When a (001)-oriented NdPS surface in Pnma, #62 (top layer S, then S and Nd, from the bulk band edges) is calculated with HSE (remark: 4f levels left out), the surface ionization energy is 5.7 eV.

We ran r²SCAN on La7Sn3N2 in Cmmm and found that its avg. Im ε_inter for λ from 800 to 2500 nm is 24.

When K₄Pa₃TaN₈ in R3̄m, #166 is calculated with r²SCAN, the effective hole mass parallel to the ab plane is 0.62 m0 and the c-axis hole mass mh,c is 3.9 m0.

When 99Ru Mössbauer spectroscopy of FeRu in P4/mmm, #123 is calculated with r²SCAN, the asymmetry parameter of the electric field gradient at Ru is 0.00.

We ran PBEsol+D3(BJ) on Zn₄In₄PO₉ in Cm, #8 (well-separated dopants) (remark: doubtful: it includes the strain energy of another functional's geometry) and found that its pair association energy (negative favors association) is -0.705 eV.

When RuCo₆Zn in P4/mmm, #123 is calculated with PBEsol+DMFT, the long-time d-shell moment in the paramagnet (maximum over sites) is 0.795 Bohr magnetons, the largest instantaneous d-electron local moment is 1.561 Bohr magnetons and the quasiparticle mass enhancement factor m*/mb is 1.917.

We ran r²SCAN on InAlRuO₆ in P3̄1c, #163 and found that its one-dimensional r.m.s. amplitude of vibration of indium atoms at 298 K is 0.065 angstrom, its one-dimensional r.m.s. amplitude of vibration of aluminum atoms at 298 K is 0.066 angstrom, its one-dimensional r.m.s. amplitude of vibration of ruthenium atoms at 298 K is 0.055 angstrom and its one-dimensional r.m.s. amplitude of vibration of oxygen atoms at 298 K is 0.073 angstrom.

We ran r²SCAN+rVV10 on NiPtS₄ in P2/m, #10 and found that its single-layer ionisation potential is 6.42 eV, its E_vac − E_CBM (monolayer) is 5.56 eV, its out-of-plane distance between a layer's outermost nuclei is 2.48 angstrom, its repeat distance per layer in the bulk is 5.49 angstrom and its shortest interlayer contact is 3.56 angstrom.

When BiNbO₄ in C2/c, #15 is calculated with r²SCAN, the density of states effective mass for electrons is 2.4 m0, the effective conduction band density of states (300 K) is 9.4e+19 per cm³, the energy difference between the first and second conduction bands is 0.67 eV, the effective hole mass is 1.3 m0, the mdh* is 3.4 m0 and the VB effective density of states at 300 K is 1.6e+20 per cm³.

When TbRuB₂ in Pnma, #62 is calculated with r²SCAN, the volume-normalised absorption cross-section of a small spherical particle in water over 400–700 nm is 13 μm²/μm³ and the volume-normalised absorption cross-section of a small spherical particle in water over 700–1350 nm is 4.5 μm²/μm³.

We ran r²SCAN on HoSeF in Pnma, #62 (remark: 4f levels left out) and found that its dE_g/dP is 7.7 meV/GPa, its computed derivative of the band gap with respect to ln V is -0.64 eV, its computed derivative of the smallest direct gap with respect to ln V is -0.75 eV and its bulk modulus B is 82.8 GPa.

When Bi on Mg's site in Bi2Mg4O9 in P-3c1 (site 4d at 1/3 2/3 0.02) is calculated with r²SCAN with HSE06 band edges (remark: further charges may be stable), the luminescence band width at 300 K for capture of a hole by the defect with charge +2 is 0.53 eV.

When NdCo12B6 in R-3m is calculated with r²SCAN, the elastic shear modulus is 122 GPa, the Young's modulus (Y) is 307 GPa, the Poisson's coefficient ν is 0.26, the crystal density is 8.10 g/cm3, the bulk modulus B is 214 GPa and the universal anisotropy is 0.15.

When N replacing Se (N_Se) in ScSbSe₃ in R3m, #160 (Wyckoff 3a (0, 0, 0.38), at the chemical potential limit that most favors the defect) is calculated with r²SCAN+rVV10 with HSE06 band edges, the formation energy E_f of the defect with charge 0 for a Fermi level at the top of the valence band is 2.13 eV and the formation energy E_f of the defect with charge -1 for a Fermi level at the top of the valence band is 2.14 eV.

We ran r²SCAN+rVV10 on CaMnO₃ (010) (Pnma) on top of ZnGa₂S₄ (100) (I4̄) and found that its work of separation is 0.376 J m⁻², its minimum interfacial distance is 2.45 angstrom and its interface dipole barrier is 1.32 eV.

We ran r²SCAN on ScTa₅C₄ in C2/m, #12 and found that its interband imaginary permittivity ε″ at 0.5 eV is 36, its interband imaginary permittivity ε″ at 0.75 eV is 31, its interband imaginary permittivity ε″ at 1 eV is 28, its interband imaginary permittivity ε″ at 1.25 eV is 26, its interband imaginary permittivity ε″ at 1.5 eV is 24 and its interband imaginary permittivity ε″ at 2 eV is 20.